DFT results

Within HSE06 hybrid DFT, Nb2Ru2CN in Pm is found to have a cell volume of 74.03 Å³ and a number of atoms in the cell of 6.
Within rSCAN, IrTaGe in P-6m2 is found to have a unit cell volume (Z = 1) of 45.97 Å³ and a volume per atom of 15.32 Å³.
Within HSE06 hybrid DFT, Ir4Fe in I4/m (remark: not the ground state) is found to have a cell volume of 138.5 Å³ and a number of atoms in the cell of 10.
Within r2SCAN meta-GGA, D019 Ti3Ga in P63/mmc is found to have a cell volume (8 atoms) of 129.3 Å³ and a volume per atom of 16.16 Å³.
MnHgS2 in P3m1 was studied in MACE-MPA-0 (machine-learned potential), where its unit cell volume equals 198.5 Å³ and its number of atoms in the cell equals 8.
TiIr2Ga in I4/mmm was studied in PET-OMat-S (machine-learned potential), where its unit cell volume (Z = 2) equals 117.0 Å³.
Within r2SCAN+SOC, SrPdSi3 in I4mm is found to have a cell volume (10 atoms) of 186.1 Å³.
Within PET-OMat-S (machine-learned potential), Cu3Ir in C2/m is found to have a volume of the unit cell of 101.3 Å³ and a number of atoms in the cell of 8.
Within PET-MAD-S 1.6 (machine-learned potential), Hg7SeSTe5 in Cm is found to have a conventional cell volume (Z = 2) of 929.3 Å³.
Ni9Cr2W in P4/mmm was studied in r2SCAN meta-GGA, where its unit-cell volume (12 atoms) equals 135.6 Å³.
BeHg3Te4 in P-43m was studied in r2SCAN meta-GGA, where its volume of the unit cell (8 atoms) equals 254.3 Å³.
Within PET-OMat-S (machine-learned potential), Sn2Ru4LuLa3 in Amm2 is found to have a unit cell volume of 458.6 Å³ and a number of formula units Z of 2.